DFT results

At the r2SCAN+rVV10 and r2SCAN level, the copper indium gallium selenide CuInGa4Se8 (space group P-42m, no. 111) (remark: signs depend on the cell's orientation) shows a piezoelectric matrix element d14 (strain-charge form) of -4.0 pC/N and a piezoelectric matrix element d36 (strain-charge form) of -1.8 pC/N.
At the r2SCAN and PBEsol+U level, Zn2MnSe3 (space group Cc) (remark: signs depend on the cell's orientation) shows a piezoelectric matrix element d31 (strain-charge form) of -0.3 pC/N, a piezoelectric matrix element d32 (strain-charge form) of -0.4 pC/N, a piezoelectric matrix element d33 (strain-charge form) of 0.7 pC/N and a piezoelectric matrix element d35 (strain-charge form) of 0.3 pC/N.
At the r2SCAN level, RbSbB2O6 (space group Cc) (remark: signs depend on the cell's orientation) shows a piezoelectric matrix element d31 (strain-charge form) of -0.4 pC/N, a piezoelectric matrix element d32 (strain-charge form) of -1.8 pC/N, a piezoelectric matrix element d33 (strain-charge form) of 2.0 pC/N and a piezoelectric matrix element d35 (strain-charge form) of 1.5 pC/N.
According to r2SCAN+rVV10 and r2SCAN, the barium yttrium indium telluride Ba2YInTe5 (space group Cmc2_1, no. 36) (remark: signs depend on the cell's orientation) has a piezoelectric matrix element d15 (strain-charge form) of 2.3 pC/N, a piezoelectric matrix element d24 (strain-charge form) of 4.6 pC/N, a piezoelectric matrix element d31 (strain-charge form) of -0.2 pC/N, a piezoelectric matrix element d32 (strain-charge form) of 8.0 pC/N and a piezoelectric matrix element d33 (strain-charge form) of -3.5 pC/N.